Computed values

Sc₃HfAl₈ (Cm), neutral Al vacancy (site 2 of 4), 36 atoms per supercell, pure elements as reference by r²SCAN => E_f 2.27 eV